Computed values

compound  space group  functional  remark  result
SrScCu10  P6/mmm  PET-OMat-S (machine-learned potential)  -  cell volume V 179.7 Å³; number of formula units Z 1; volume per atom 14.98 Å³
Y2AlInN4  I-4m2  PET-MAD-S 1.6 (machine-learned potential)  -  cell volume V 204.3 Å³; number of formula units Z 2
ZrNbV2N4  P4/mmm  r2SCAN  -  cell volume V 84.07 Å³; number of atoms in the cell 8
rock-salt yttrium arsenide  -  LDA  -  cell volume V (8 atoms) 184.4 Å³; volume per atom 23.05 Å³
TiCu  P-6m2  PBE  -  cell volume V 28.90 Å³; number of formula units Z 1
Ti6Y2N  P-3m1  r2SCAN  -  cell volume V (9 atoms) 170.4 Å³
Se2Cl  C2/m  rVV10  -  cell volume V 309.6 Å³; number of atoms in the cell 12
PdCuIn4  P4/mmm  LDA  -  cell volume V 121.7 Å³; number of formula units Z 1
rhenium tetraboride (ReB4)  Immm  PBE  -  cell volume V (10 atoms) 84.18 Å³
InGa2B2As5  R3m  MACE-MPA-0 (machine-learned potential)  -  cell volume V (hexagonal axes, Z = 3) 630.6 Å³
Fe3AlSi2  P4/mmm  r2SCAN  -  cell volume V (Z = 1) 63.23 Å³
U2O2Te  I4/mmm  SevenNet-0 (machine-learned potential)  -  cell volume V (10 atoms) 188.8 Å³; volume per atom 18.88 Å³
Pd2O3  Cmmm  PBE  -  cell volume V (Z = 4) 234.8 Å³; volume per atom 11.74 Å³
ordered Hg0.4Zn0.6S0.2Se0.8  R3m  Stillinger-Weber (force field)  -  cell volume V (hexagonal axes, 30 atoms) 728.0 Å³
AgCuAl2S4  I-4  r2SCAN  -  cell volume V 315.8 Å³; number of formula units Z 2
TaNb2W6Al3  Immm  PET-OMAD-S (machine-learned potential)  doubtful: it relaxed to a cell whose proportions differ from the given one's by over 8%  cell volume V 381.8 Å³; number of atoms in the cell 24
GaSiSb  R-3m  r2SCAN+rVV10  -  cell volume V (hexagonal axes) 459.5 Å³; number of atoms in the cell 18
Nb5O6  P4/mmm  r2SCAN  -  cell volume V 144.5 Å³; number of atoms in the cell 11
La4CuAu2As8  P1  r2SCAN  -  cell volume V (15 atoms) 353.0 Å³; volume per atom 23.53 Å³
NaLi2N3C3O3  Cm  MACE-MPA-0 (machine-learned potential)  -  cell volume V (24 atoms) 316.6 Å³; volume per atom 13.19 Å³
lanthanum sulfide chloride (LaSCl)  P4/nmm  PET-OMat-S+D3(BJ) (machine-learned potential)  -  cell volume V (6 atoms) 138.7 Å³
Ag5In  P-62m  r2SCAN  -  cell volume V (6 atoms) 107.7 Å³
RuCo2NiRhAl5  Amm2  r2SCAN  -  cell volume V (Z = 2) 244.8 Å³
ordered Ta0.5Nb0.5O2I  P21/m  r2SCAN  -  cell volume V (16 atoms) 317.1 Å³; volume per atom 19.82 Å³
face-centered cubic platinum  -  PBEsol  -  cell volume V 60.14 Å³; number of atoms in the cell 4
In4Bi  P-3m1  r2SCAN  -  cell volume V 139.2 Å³; number of formula units Z 1
BaPb3  P63/mmc  r2SCAN  -  cell volume V (Z = 2) 275.9 Å³
ScNi9In2  R-3m  r2SCAN  -  cell volume V (hexagonal axes, Z = 3) 467.3 Å³; volume per atom 12.98 Å³
Sc4MoRu5  P4/mmm  r2SCAN  -  cell volume V 159.6 Å³; number of formula units Z 1
Sn4Ge2HfSiO16  Fmmm  PBE  -  cell volume V (Z = 4) 1085 Å³; volume per atom 11.31 Å³
Mo13Fe3Pt16  Cmmm  r2SCAN  -  cell volume V (Z = 2) 958.1 Å³; volume per atom 14.97 Å³
Sc2WMo  P4mm  LDA  -  cell volume V 73.60 Å³; number of formula units Z 1